Computed values

According to r²SCANh, Ge₁₁SiN₁₆ in Pm, no. 6 has a unit-cell volume of 337.4 Å³, a number of formula units Z of 1 and a volume per atom of 12.05 Å³.

According to r²SCAN+rVV10, Te₂SO₇ in Pmn2₁, no. 31 has a unit-cell volume of 284.4 Å³ and a number of atoms in the cell of 20.

According to vdW-DF-cx, Bi₂SSe₂ in Cm, no. 8 has a unit-cell volume (Z = 2) of 273.7 Å³.

According to DFT (PBEsol), Ti3TaCu3 in R3m has a unit-cell volume (hexagonal axes) of 311.4 Å³ and a number of formula units Z of 3.

At the MACE-MPA-0 (machine-learned potential) level, TaRuCoGa in F4̄3m, no. 216 shows a unit-cell volume of 225.5 Å³ and a number of atoms in the cell of 16.

According to MACE-MPA-0 (machine-learned potential), Mg₈ZnCdO₁₀ in R3̄m, no. 166 has a unit-cell volume (hexagonal axes) of 604.9 Å³ and a number of formula units Z of 3.

At the DFT (PBEsol) level, BaLaNi2Bi2 in P-3m1 shows a unit-cell volume (Z = 1) of 158.2 Å³.

At the DFT (PBEsol) level, BiInS₂ in R3m, no. 160 shows a unit-cell volume (hexagonal axes) of 309.3 Å³ and a number of atoms in the cell of 12.

At the r2SCAN meta-GGA level, W₉CoAl₃C₃ in P6₃/mmc, no. 194 shows a unit-cell volume of 422.1 Å³, a number of atoms in the cell of 32 and a volume per atom of 13.19 Å³.

According to PET-OMat-S (machine-learned potential), Si₂CGe in P3m1, no. 156 has a unit-cell volume (4 atoms) of 61.17 Å³.

According to r²SCAN+rVV10, NaC₂H₃N₄·2H₂O in P1̄, no. 2 has a unit-cell volume (32 atoms) of 284.8 Å³.

According to r²SCAN+SOC, V6RhNi in Pm-3 has a unit-cell volume (8 atoms) of 103.4 Å³.

At the r²SCAN+D4 level, KAg₂AsO₄ in I4̄2m, no. 121 shows a unit-cell volume of 241.0 Å³ and a number of atoms in the cell of 16.

According to r2SCAN meta-GGA, V₆SnSb in Pm3̄, no. 200 has a unit-cell volume of 119.1 Å³, a number of atoms in the cell of 8 and a volume per atom of 14.89 Å³.

According to N12, Hf₃TiIn in Imm2, no. 44 has a unit-cell volume of 205.0 Å³ and a number of formula units Z of 2.

According to DFT (PBEsol), KNaI2 in P4/mmm has a unit-cell volume (4 atoms) of 152.8 Å³.

According to r2SCAN meta-GGA, ZrTiO4 in C2/m has a unit-cell volume of 320.3 Å³ and a number of atoms in the cell of 24.

At the DFT (PBEsol) level, ZrTaNb₆ in Amm2, no. 38 shows a unit-cell volume of 288.1 Å³ and a number of atoms in the cell of 16.

According to DFT (PBEsol), HfMoN₂ in P6̄m2, no. 187 has a unit-cell volume of 49.46 Å³ and a number of formula units Z of 1.

According to DFT (PBEsol), NaSnF2Cl in P21/m has a unit-cell volume of 190.1 Å³ and a number of atoms in the cell of 10.

At the r²SCAN-L level, BeZnS₂ in Pmn2₁, no. 31 shows a unit-cell volume (Z = 2) of 134.4 Å³ and a volume per atom of 16.80 Å³.

According to DFT (PBE), Pb₃WS₆ in Fm3̄m, no. 225 has a unit-cell volume (Z = 4) of 1054 Å³.

At the r2SCAN meta-GGA level, Ga3AlNSbAs2 in Pm shows a unit-cell volume (8 atoms) of 164.3 Å³ and a volume per atom of 20.54 Å³.

At the r2SCAN meta-GGA level, Ga₄As₃Sb in Pmm2, no. 25 shows a unit-cell volume of 193.6 Å³, a number of formula units Z of 1 and a volume per atom of 24.20 Å³.

According to r²SCAN+U, PbV₂O₇ in R3̄, no. 148 has a unit-cell volume (hexagonal axes) of 529.8 Å³ and a number of atoms in the cell of 30.

According to AM05, LuRu₂BP in Cmcm, no. 63 has a unit-cell volume of 286.9 Å³ and a number of atoms in the cell of 20.

According to PET-OMat-S (machine-learned potential), W₄Cr in R3̄m, no. 166 has a unit-cell volume (hexagonal axes) of 230.2 Å³ and a number of formula units Z of 3.

According to MACE-MPA-0 (machine-learned potential), Ba₂N₂Te in C2/m, no. 12 has a unit-cell volume (Z = 2) of 294.5 Å³.

At the r2SCAN meta-GGA level, Li₁₃GaNb₁₄O₂₈ in P3̄, no. 147 shows a unit-cell volume (56 atoms) of 548.8 Å³ and a volume per atom of 9.800 Å³.

According to SevenNet-0 (machine-learned potential), NbWMoFe in Imm2, no. 44 has a unit-cell volume of 122.6 Å³, a number of formula units Z of 2 and a volume per atom of 15.33 Å³.

At the PET-OMat-S (machine-learned potential) level, Zn₃Sn₂SiP₆ in C2, no. 5 shows a unit-cell volume of 523.1 Å³, a number of formula units Z of 2 and a volume per atom of 21.80 Å³.

According to SevenNet-l3i5 (machine-learned potential), PtAgCu2 in R3m has a unit-cell volume (hexagonal axes, 12 atoms) of 174.4 Å³.